Simulation summary

Compound  Symmetry  Theory  Result
tetragonal LaTiNi2Zn  I-4m2  r²SCAN  unit cell volume (Z = 2) 173.2 Å³
tetragonal Mg2CdZnSe4  P4/mmm  PBEsol  conventional cell volume 163.3 Å³; number of formula units Z 1
GeSi3O8  Cmmm  rSCAN  unit-cell volume 195.8 Å³; number of atoms in the cell 24
tetragonal Pd4Ni5  I4/mmm  HSE06  unit cell volume 239.9 Å³; number of formula units Z 2; volume per atom 13.33 Å³
trigonal W3C2  P31m  r²SCAN  unit cell volume (15 atoms) 175.7 Å³
hexagonal cadmium sulfide (CdS)  P63/mmc  PBE  unit cell volume 84.25 Å³; number of atoms in the cell 4; volume per atom 21.06 Å³
BaLu2O4  Cmcm  PBE  cell volume V (28 atoms) 429.5 Å³
hexagonal SrLaNi10  P6/mmm  r²SCAN  cell volume 168.5 Å³; number of atoms in the cell 12; volume per atom 14.04 Å³